Calculated properties

hybrid DFT (HSE06) predicts that Cu3ScS3 (R-3) has a double refraction at 193 nm calculated from HSE06 hybrid-functional bands of 0.152 and a HSE06 refractive index at 193 nm of 2.20.